Computed values

| Formula | Space group | Theory | Unit-cell volume (Z = 1) [Å³] | Volume per atom [Å³] |
|---|---|---|---|---|
| tetragonal InNa5O4 | P-42m | r2SCAN | 146.7 | 14.67 |